Calculated properties

Ir₂La₃NiSn₃ (space group P6̄2m, no. 189) was studied in r²SCAN, where its volume of the conventional unit cell (Z = 1) equals 204.3 Å³.
Within PET-OMat-S (machine-learned potential), Cl₆HfRb₂ (space group P3̄m1, no. 164) is found to have a unit cell volume of 279.4 Å³ and a number of formula units Z of 1.